Computed values

HSE06+SOC predicts that hole carriers in BaLa$_{2}$In$_{2}$S$_{7}$ in #55 has a highest power factor over relaxation time (300 K) of 17 ×10¹⁰ W/(m K² s) and a highest power factor over relaxation time (900 K) of 28 ×10¹⁰ W/(m K² s).
PBE0 gives the vacancy-P pair (V$_\text{O}$–P$_\text{Ge}$) in α-quartz GeO$_{2}$ a binding energy (positive if they attract) (P_Ge(+1) + v_O(0) → P_Ge–v_O(+1)) of -1.04 eV.